At the r2SCAN level, As migration by the interstitial mechanism in WS2 (P63/mmc) (bulk 2H, charge +1, unpaired electrons: 2) (remark: r2SCAN's barrier changed by -0.22 eV from the smaller supercell to the larger, so it may not be converged in the cell's size) shows a migration barrier (within the (0 0 1) plane) of 0.23 eV.

According to r2SCAN, diffusion of interstitial zirconium in gallium nitride (GaN) (doubly positive) has a migration barrier (within the (0 0 1) plane) of 1.77 eV and a upper bound on the migration barrier (in all three dimensions) of 2.02 eV.